r2SCAN predicts that Au4Cu2Pd3 (space group #12) has an energy above hull of 18 meV/atom, a cohesive energy of 3.86 eV/atom, a states at Fermi level of 0.28 per eV per atom, an unenhanced Sommerfeld coefficient of 5.85 mJ/(mol K²), a density of 14.83 g/cm³ and a formation energy with spin-orbit coupling of -0.119 eV/atom.
r2SCAN gives AlGa2Rh3 (space group #123) an energy above hull of 1 meV/atom, a cohesive energy of 5.14 eV/atom, a states at Fermi level of 0.28 per eV per atom, an unenhanced Sommerfeld coefficient of 3.90 mJ/(mol K²) and a density of 9.81 g/cm³.
r2SCAN predicts that Cu6Ga6Sn (space group Immm) has an energy above hull of 98 meV/atom, a cohesive energy of 3.37 eV/atom, a states at Fermi level of 0.30 per eV per atom, an unenhanced Sommerfeld coefficient of 9.2 mJ/(mol K²), a density of 8.02 g/cm³ and a formation energy with spin-orbit coupling of -0.007 eV/atom.
r2SCAN predicts that Zn7Ni5Y (space group #44) has an energy above hull of 24 meV/atom, a cohesive energy of 3.20 eV/atom, a states at Fermi level of 0.45 per eV per atom, an unenhanced Sommerfeld coefficient of 13.7 mJ/(mol K²) and a density of 7.99 g/cm³.
r2SCAN gives Rh12Sc4P (space group #229) an energy above hull of 4 meV/atom, a cohesive energy of 5.74 eV/atom, a states at Fermi level of 0.91 per eV per atom, an unenhanced Sommerfeld coefficient of 36.4 mJ/(mol K²) and a density of 9.44 g/cm³.
r2SCAN predicts that Bi3Pd12Ni (space group #123) has an energy above hull of 30 meV/atom, a cohesive energy of 3.96 eV/atom, a states at Fermi level of 0.44 per eV per atom, an unenhanced Sommerfeld coefficient of 16.6 mJ/(mol K²), a density of 12.36 g/cm³ and a formation energy with spin-orbit coupling of -0.125 eV/atom.
r2SCAN gives Fe4TmGe2 (space group #58) an energy above hull of 31 meV/atom, a states at Fermi level of 0.44 per eV per atom, an unenhanced Sommerfeld coefficient of 7.28 mJ/(mol K²), a density of 8.64 g/cm³ and a net moment without 4f moments of 9.67 μB per formula unit.
r2SCAN gives Al3Ni5Si2 (space group #63) an energy above hull of 30 meV/atom, a cohesive energy of 4.91 eV/atom, a states at Fermi level of 0.33 per eV per atom, an unenhanced Sommerfeld coefficient of 7.7 mJ/(mol K²) and a density of 5.89 g/cm³.